At the HSE06 hybrid DFT level, rhombohedral CuCo3Pd2Se8 in R3m, #160 shows a calculated band gap of 0.00 eV.
At the r2SCAN meta-GGA level, the (20-1) surface of OsGe2 in C2/m shows a work function of 4.90 eV.
At the HISS level, orthorhombic BeCdSe2 (1 0 0) in Pmn2_1, #31 (7.8-Å-thick slab) shows a surface ionization energy of 6.84 eV.
At the r²SCAN+rVV10 level, trigonal NaSc2S3 (01-12) in P-3m1, #164 shows a work function of 3.15 eV.
At the r²SCAN+rVV10 level, a P-6m2 WN(0001)/P-3m1 Ge2Sb2Te5(0001) junction (remark: this method failed a lab check: work of separation) shows a work of separation of 2.17 J/m².
According to r²SCAN+rVV10, rhombohedral K4La3ScS8 in R-3m, #166 has a mean Bader charge (K) of 0.81 e, a mean Bader charge (La) of 1.91 e, a mean Bader charge (Sc) of 1.92 e and a mean Bader charge (S) of -1.36 e.
According to r2SCAN meta-GGA, hexagonal Zn4InGaO7 (10-10) in P6_3/mmc, #194 (terminated by Zn2GaO4 over Zn4In2O6, from the bulk band edges) has a surface electron affinity of 4.58 eV.
According to r2SCAN meta-GGA, Ba2PmSbO6 in Fm-3m has a volume of 15.7 Å³ per atom.
At the r2SCAN meta-GGA level, UVB4 in Pbam shows a bulk modulus of 225 GPa.
According to r²SCAN+rVV10, alpha-zirconium nitride iodide in Pmmn, #59 (remark: without LO-TO splitting) has a top optical phonon of 637 cm⁻¹.
At the r²SCAN+rVV10 level, orthorhombic Bi3B5O12 in Pnma, #62 shows a mean Bader charge (Bi) of 2.03 e, a mean Bader charge (B) of 2.43 e and a mean Bader charge (O) of -1.52 e.
At the HSE06+BSE level, cubic Ba2CaSeO6 in Fm-3m, #225 shows a binding energy of the lowest direct exciton of 0.985 eV and a refractive index at 589 nm with excitons of 2.008.